Computed values

Task: estimate the r2SCAN result for CuSeS (P2/m).
Answer: wavelength (dip in reflectance) 580 nm and reflectance (dip in reflectance) 17 %

Q: What does r2SCAN give for NaAgBi2S4 (I-4m2)?
A: The energy of formation is -0.57 eV/atom.

Q: What does r²SCAN+rVV10 shifted to the HSE06 gap give for monoclinic CdRuCl6 (C2/m, monoclinic)?
A: The refractive index at 589 nm (at 32° from a) is 2.08, the refractive index at 589 nm (along b) is 2.16 and the refractive index at 589 nm (at 12° from c) is 2.39.

Task: estimate the r2SCAN result for Sr4RhH7 (C2/m).
Answer: net moment 0.07 μB/atom

Task: estimate the HSE06+D3 result for CuAt (F-43m).
Answer: calculated band gap 1.36 eV

Task: estimate the r²SCAN+U result for Hg2Ni2OF6 (Fd-3m).
Answer: elastic constant (C11) 166 GPa, elastic constant (C12) 94.0 GPa and elastic constant (C44) 32.1 GPa

Task: estimate the r2SCAN result for tetragonal Sr2CaAu4Ga3 (P-4m2, tetragonal).
Answer: states at the Fermi level per eV per atom of its element (Sr 4d) 0.52, states at the Fermi level per eV per atom of its element (Ca 3d) 0.44, states at the Fermi level per eV per atom of its element (Au 5d) 0.094, states at the Fermi level per eV per atom of its element (Ga 4s) 0.055 and states at the Fermi level per eV per atom of its element (Ga 4p) 0.71

Q: What does r2SCAN give for tetragonal Sc2RhGa2 (P4/mbm, tetragonal)?
A: The reflectance (450 nm) is 47 %, the reflectance (550 nm) is 50 %, the reflectance (633 nm) is 51 % and the reflectance (650 nm) is 52 %.

Task: estimate the GAM result for monoclinic MgGeIn2Sb2O8 (Cm, monoclinic).
Answer: hole mass (harmonic mean over directions) 2.642 m_e

Task: estimate the r2SCAN result for tetragonal YCu4Si2 (P42/mnm, tetragonal).
Answer: bulk modulus 129 GPa

Task: estimate the r²SCAN+U result for triclinic MgAl2VO6 (P1, triclinic).
Answer: electrons per atom (filled shells, Al 3p) 0.7, band centre from the valence band top (filled shells, Al 3p) -5.18 eV, electrons per atom (filled shells, V 3d) 2.9, band centre from the valence band top (filled shells, V 3d) -3.46 eV, electrons per atom (filled shells, O 2p) 5.1 and band centre from the valence band top (filled shells, O 2p) -3.71 eV

Task: estimate the r²SCAN+U result for triclinic Ag2Fe(BO3)2 (P-1, triclinic).
Answer: electrons per atom (filled shells, Ag 4d) 9.7, band centre from the Fermi level (filled shells, Ag 4d) -2.54 eV, electrons per atom (filled shells, Fe 3d) 5.6, band centre from the Fermi level (filled shells, Fe 3d) -6.36 eV, electrons per atom (filled shells, B 2p) 1.0 and band centre from the Fermi level (filled shells, B 2p) -5.22 eV